Simulation summary

## β-Sb2O3, interstitial lithium
r2SCAN with HSE06 band edges results
remark: further charges may be stable
number of unpaired electrons (q = +1): 0.00
number of unpaired electrons (q = 0): 1

## Sc3TaO7 [C222_1], electrons in the conduction band
r2SCAN+SOC results
maximum power factor per unit relaxation time (PF/τ) at room temperature: 8.1 ×10¹⁰ W/(m K² s)
maximum power factor per unit relaxation time (PF/τ) at 600 K: 15 ×10¹⁰ W/(m K² s)
maximum power factor per unit relaxation time (PF/τ) at 900 K: 16 ×10¹⁰ W/(m K² s)